r²SCAN gives Zn2NBr in Pnma, orthorhombic a conventional cell volume (Z = 4) of 289.1 Å³.
GGA-PBEsol gives Ag7Al3 in P-1 a unit cell volume (10 atoms) of 161.4 Å³.